{"formula": "In3Te2", "sg": "R-3m", "xc": "r2SCAN", "conventional cell volume (hexagonal axes) [Å³]": 560.1, "number of atoms in the cell": 15}
{"formula": "simple cubic Si", "xc": "vdW-DF-cx", "conventional cell volume [Å³]": 16.41, "number of atoms in the cell": 1}
{"formula": "BaSrPH", "sg": "P63mc", "xc": "PBEsol", "conventional cell volume (8 atoms) [Å³]": 220.8}
{"formula": "MnReS4", "sg": "P2/m", "xc": "PBEsol", "conventional cell volume [Å³]": 86.83, "number of atoms in the cell": 6, "volume per atom [Å³]": 14.47}
{"formula": "Cs2PbCd2Te4", "sg": "C2/m", "xc": "r2SCAN+rVV10", "conventional cell volume [Å³]": 688.3, "number of formula units Z": 2}
{"formula": "alpha-MnS", "sg": "Fm-3m", "xc": "r2SCAN+U+rVV10", "conventional cell volume (8 atoms) [Å³]": 140.6, "volume per atom [Å³]": 17.58}
{"formula": "YAsO4", "sg": "Cmcm", "xc": "r2SCAN", "conventional cell volume [Å³]": 347.3, "number of atoms in the cell": 24, "volume per atom [Å³]": 14.47}
{"formula": "AgIn2SbTe2", "sg": "I-4m2", "xc": "BEEF-vdW", "conventional cell volume [Å³]": 439.9, "number of atoms in the cell": 12}
{"formula": "Li2MgCdBi2", "sg": "P-4m2", "xc": "LDA", "conventional cell volume [Å³]": 151.6, "number of formula units Z": 1}
{"formula": "CdSb", "sg": "Pbca", "xc": "LAK", "conventional cell volume [Å³]": 513.0, "number of atoms in the cell": 16, "volume per atom [Å³]": 32.06}
{"formula": "ZnCr3(SO4)6", "sg": "R3", "xc": "r2SCAN+U", "conventional cell volume (hexagonal axes) [Å³]": 1273, "number of formula units Z": 3, "volume per atom [Å³]": 12.48}
{"formula": "CuAgZnSiSe4", "sg": "I-4", "xc": "PBEsol", "conventional cell volume (16 atoms) [Å³]": 353.7}
{"formula": "Sr6Zn5Ga", "sg": "Cmmm", "xc": "r2SCAN", "conventional cell volume (Z = 2) [Å³]": 703.4}
{"formula": "Ac3La", "sg": "Pm-3m", "xc": "MACE-MPA-0 (machine-learned potential)", "conventional cell volume (4 atoms) [Å³]": 173.1}
{"formula": "η2-AlCu", "xc": "r2SCAN", "conventional cell volume [Å³]": 273.7, "number of atoms in the cell": 20}
{"formula": "FeB-type LaSi", "xc": "PBEsol", "conventional cell volume (8 atoms) [Å³]": 198.2, "volume per atom [Å³]": 24.77}
{"formula": "CuIn2PS2", "sg": "I-4m2", "xc": "rev-vdW-DF2", "conventional cell volume (Z = 2) [Å³]": 275.6}
{"formula": "ZnGa2Po4", "sg": "I-42m", "xc": "r2SCAN", "conventional cell volume [Å³]": 468.2, "number of atoms in the cell": 14}
{"formula": "Rh4BiP3S4", "sg": "R3", "xc": "PBEsol", "conventional cell volume (hexagonal axes) [Å³]": 573.1, "number of atoms in the cell": 36, "volume per atom [Å³]": 15.92}
{"formula": "orthorhombic GeS", "sg": "Pnma", "xc": "LDA", "conventional cell volume (8 atoms) [Å³]": 152.8, "volume per atom [Å³]": 19.11}
{"formula": "ilmenite-type CdSnO3", "xc": "r2SCAN", "conventional cell volume (hexagonal axes, 30 atoms) [Å³]": 390.0}
{"formula": "Y2CuIn", "sg": "P4/mmm", "xc": "PET-OMAD-S (machine-learned potential)", "conventional cell volume [Å³]": 91.34, "number of formula units Z": 1, "volume per atom [Å³]": 22.84}
{"formula": "V(PO4)(OH)", "sg": "P-1", "xc": "r2SCAN+U", "conventional cell volume (16 atoms) [Å³]": 169.1, "volume per atom [Å³]": 10.57}
{"formula": "L21 DyAg2In", "xc": "r2SCAN", "conventional cell volume (16 atoms) [Å³]": 333.3}
{"formula": "KNaI2", "sg": "R-3m", "xc": "RPBE", "conventional cell volume (hexagonal axes) [Å³]": 528.5, "number of formula units Z": 3, "volume per atom [Å³]": 44.04}
{"formula": "Ba3CaCu", "sg": "Pm-3m", "xc": "r2SCAN", "conventional cell volume (5 atoms) [Å³]": 260.0}
{"formula": "ZnGa2S2Se2", "sg": "P1", "xc": "HSE06", "conventional cell volume (7 atoms) [Å³]": 159.8}
{"formula": "CsTlSiSeS2", "sg": "C2/m", "xc": "r2SCAN+rVV10", "conventional cell volume [Å³]": 732.2, "number of atoms in the cell": 24}
{"formula": "Ti2RhPd2", "sg": "Cmcm", "xc": "r2SCAN", "conventional cell volume [Å³]": 301.2, "number of formula units Z": 4, "volume per atom [Å³]": 15.06}
{"formula": "PtIrGeSi", "sg": "Pm", "xc": "PBEsol", "conventional cell volume [Å³]": 120.9, "number of formula units Z": 2}
{"formula": "RbNa2CuO2", "sg": "I4/mmm", "xc": "r2SCAN", "conventional cell volume [Å³]": 202.2, "number of atoms in the cell": 12, "volume per atom [Å³]": 16.85}
{"formula": "Pb2SnSSe2", "sg": "Imm2", "xc": "PET-OMat-S (machine-learned potential)", "conventional cell volume [Å³]": 340.3, "number of atoms in the cell": 12, "volume per atom [Å³]": 28.35}